First-principles data

Task: estimate the DFT-r2SCAN result for the point defect V_Ga⁰ in Ga4Al5 (Cmmm) (Ga-rich).
Answer: formation energy E_f 0.41 eV

Task: estimate the r2SCAN with spin–orbit coupling result for CuBO2 (I-42d) (remark: The undoped crystal's own electrons and holes change the coefficient by 10 μV/K or more up to 10¹⁹ per cm³ at 900 K, and the second set's often at heavier doping and lower temperature too. Those values, of which some even have their sign reversed, hang on the gap, and on giving electrons and holes the same relaxation time. r2SCAN usually makes a gap too narrow. HSE06 gives these bands a gap of 2.85 eV; The holes are so heavy that they may hop rather than move in bands, which the calculation assumes).
Answer: undoped conductivity σ divided by scattering time τ at 900 K 0.032 ×10¹⁸ per Ω m s

Task: estimate the DFT-r2SCAN result for AgCrS2 (R3m).
Answer: elastic constant C11 130 GPa, elastic constant C12 47.2 GPa, elastic constant C13 59.7 GPa, elastic constant C33 175 GPa, elastic constant C44 20.8 GPa and elastic constant C14 -2.6 GPa

Task: estimate the DFT-r2SCAN result for Zr7Co2Pd2 (Imm2).
Answer: Fermi-level DOS projected onto Zr 4d orbitals (per eV per Zr atom) 0.96, Fermi-level DOS projected onto Co 3d orbitals (per eV per Co atom) 0.57 and Fermi-level DOS projected onto Pd 4d orbitals (per eV per Pd atom) 0.19

Task: estimate the DFT-r2SCAN result for LuNiSn4 (Cmmm).
Answer: electronic density of states at the Fermi level N(E_F) 0.37 per eV per atom

Q: What does r2SCAN with HSE06 band edges give for the point defect Ti_Al in CNAS (Ca3Al3NbSi2O14)?
A: The zero-phonon transition energy for hole capture by the q = 0 defect is 4.45 eV, the relaxation energy for hole capture in charge state 0 is 1.12 eV, the avg. phonon energy (h⁺ capture at q = 0) is 75 meV, the lower bound on the electron–phonon coupling strength (Huang–Rhys S) for hole capture at defect charge 0 is 14.9, the classical barrier height E_b for nonradiative h⁺ capture at q = 0 is 2.48 eV and the emission peak energy for radiative hole capture in charge state 0 is 3.33 eV.

As measured, LiAlSi2O6 (C2/c) has a bulk modulus of 123.5 GPa (spodumene, single crystal, 298 K, adiabatic).
Task: estimate the DFT-PBEsol result for LiAlSi2O6 (C2/c).
Answer: K_0 138 GPa

Q: What does DFT-HSE06 give for the point defect Sn_Sr in SrSnO3 (Cmcm)?
A: The E(+2/0) - E_VBM is 2.32 eV and the E_CBM - E(+2/0) is 1.81 eV.

Task: estimate the DFT-r2SCAN result for SrAgF4 (I4/mcm) (remark: the magnetic order is undecided).
Answer: maximum local magnetic moment 0.58 μ_B, magnetization 0.13 T and energy of the lowest non-ferromagnetic order relative to the ferromagnetic state -3 meV per magnetic atom

Task: estimate the DFT-PBEsol result for the point defect V_N⁰ (next to 3 In, 1 Sc and 2 Y) in Y2Sc3In3N8 (Cmm2) (32-atom cell, from the pure elements).
Answer: formation energy E_f 2.01 eV

Task: estimate the MACE-MPA-0 (machine-learned potential) result for BaIrPdO6 (P312) (-2.4% biaxial strain in the (0001) plane, other dimensions held) (remark: without LO-TO splitting).
Answer: maximum zone-center phonon frequency (no LO-TO splitting) 635 cm^-1

Q: What does r2SCAN+rVV10 give for CuVO4 (Imma)?
A: The electron effective mass along the b axis is 1.2 m₀, the electron effective mass along a is 7.4 m₀ and the effective electron mass in the c direction is 48 m₀.